Computed values

| compound | space group | theory | unit cell volume (Z = 4) [Å³] |
|---|---|---|---|
| MnCrF$_7$ | C2 | r2SCAN+U+rVV10 | 423.0 |